According to HSE06+D3(BJ), ordered In0.25Al0.25Ga0.5Te0.25Se0.75 (space group Cm, No. 8) (+0.8% biaxial strain in the (100) plane) has a lowest Γ-point phonon frequency excluding acoustic modes (imaginary reported as negative) of 48.40 cm⁻¹.

At the PET-OMat-S+D3(BJ) (machine-learned potential) level, ordered Hg0.8Cd0.2Se0.2Te0.8 (space group R3m, No. 160) (+2.4% shear strain between [11-20] and [0001]) shows a lowest Γ-point phonon frequency excluding acoustic modes (imaginary reported as negative) of 14.30 cm⁻¹.